DFT results

According to DFT (r2SCAN), Sr2RhPtGa4 in Amm2 has an elastic constant (C11) of 94.0 GPa, an elastic constant (C12) of 75.7 GPa, an elastic constant (C13) of 34.6 GPa, an elastic constant (C22) of 129 GPa, an elastic constant (C23) of 33.1 GPa and an elastic constant (C33) of 81.2 GPa. At the r2SCAN+rVV10 level, La<sub>4</sub>As<sub>3</sub>S in Cmmm, No. 65 shows an elastic constant (C11) of 131 GPa, an elastic constant (C12) of 24.6 GPa, an elastic constant (C13) of 69.0 GPa, an elastic constant (C22) of 177 GPa, an elastic constant (C23) of 25.2 GPa and an elastic constant (C33) of 133 GPa. According to DFT (r2SCAN), Zn<sub>2</sub>PtMgSr in Imm2, No. 44 has an elastic constant (C11) of 77.9 GPa, an elastic constant (C12) of 41.1 GPa, an elastic constant (C13) of 49.6 GPa, an elastic constant (C22) of 80.5 GPa, an elastic constant (C23) of 49.3 GPa and an elastic constant (C33) of 90.9 GPa. At the DFT (r2SCAN) level, ordered SnAs<sub>0.75</sub>P<sub>0.25</sub> in P4/mmm, No. 123 shows an elastic constant (C11) of 129 GPa, an elastic constant (C12) of 62.3 GPa, an elastic constant (C13) of 30.2 GPa, an elastic constant (C33) of 158 GPa, an elastic constant (C44) of 34.1 GPa and an elastic constant (C66) of 64.6 GPa. According to r2SCAN+rVV10, CeBr<sub>2</sub>Cl<sub>6</sub> in C2/c, No. 15 has an elastic constant (C46) of -0.2 GPa. At the DFT (r2SCAN) level, Pd<sub>2</sub>Co<sub>2</sub>ZrHf<sub>2</sub>As<sub>4</sub> in Pm, No. 6 shows an elastic constant (C44) of 65.3 GPa, an elastic constant (C55) of 56.7 GPa, an elastic constant (C66) of 67.7 GPa, an elastic constant (C15) of -5.3 GPa, an elastic constant (C25) of 3.5 GPa and an elastic constant (C35) of -12.5 GPa. According to r2SCAN+rVV10, C<sub>14</sub>H<sub>12</sub>F<sub>12</sub>I<sub>2</sub>N<sub>2</sub> in P-1, No. 2 has an elastic constant (C24) of 2.7 GPa, an elastic constant (C25) of 3.7 GPa, an elastic constant (C26) of 3.0 GPa, an elastic constant (C34) of 12.2 GPa, an elastic constant (C35) of 9.2 GPa and an elastic constant (C36) of 5.9 GPa. At the DFT (r2SCAN) level, Zn<sub>4</sub>Cu<sub>2</sub>Sr<sub>9</sub>O<sub>14</sub> in C2/m, No. 12 shows an elastic constant (C44) of 49.1 GPa, an elastic constant (C55) of 42.6 GPa, an elastic constant (C66) of 35.3 GPa, an elastic constant (C15) of 3.4 GPa, an elastic constant (C25) of -1.5 GPa and an elastic constant (C35) of -0.6 GPa.